Calculated properties

Compound & Symmetry & Functional & Remark & Result \\
\hline
ZrTiVN3 & #156 & PBEsol & - & volume of the conventional unit cell 59.04 Å³; number of atoms in the cell 6 \\
RbLiP & #139 & r²SCAN+rVV10 & - & volume of the conventional unit cell (12 atoms) 300.8 Å³ \\
GaBP2 & #115 & PET-MAD-S 1.6 (machine-learned potential) & - & volume of the conventional unit cell (4 atoms) 62.35 Å³; volume per atom 15.59 Å³ \\
Sr2IrRuFe2Ge4 & #21 & r2SCAN & - & volume of the conventional unit cell (Z = 2) 376.0 Å³; volume per atom 18.80 Å³ \\
ZrTaSi2 & Pmc21 & PBE & - & volume of the conventional unit cell (Z = 4) 263.9 Å³ \\
SiGe5P8 & Pm & LDA & - & volume of the conventional unit cell 308.5 Å³; number of atoms in the cell 14 \\
Ba2PoMnO6 & #225 & r2SCAN & not the ground state & volume of the conventional unit cell 565.2 Å³; number of formula units Z 4 \\
TeSe3O8 & #6 & r2SCAN & - & volume of the conventional unit cell (Z = 1) 179.6 Å³ \\
LaOTeSe2 & P4/nmm & r2SCAN & - & volume of the conventional unit cell 239.8 Å³; number of atoms in the cell 10; volume per atom 23.98 Å³ \\
MgPd3O4 & #223 & r2SCAN & - & volume of the conventional unit cell (16 atoms) 184.3 Å³ \\
L12 Pt3In & Pm-3m & revPBE & - & volume of the conventional unit cell 67.06 Å³; number of formula units Z 1; volume per atom 16.77 Å³ \\
KAgO & #139 & r²SCANh & - & volume of the conventional unit cell (Z = 8) 526.3 Å³ \\
MgHf2C & #194 & r2SCAN & - & volume of the conventional unit cell 145.8 Å³; number of formula units Z 2 \\
alpha-iron(II) orthosilicate & - & r2SCAN & - & volume of the conventional unit cell 303.8 Å³; number of atoms in the cell 28 \\
RbK2Br3 & #164 & mBEEF & - & volume of the conventional unit cell 231.6 Å³; number of atoms in the cell 6 \\
YCo2Al3 & #63 & r2SCAN & - & volume of the conventional unit cell 378.2 Å³; number of atoms in the cell 24 \\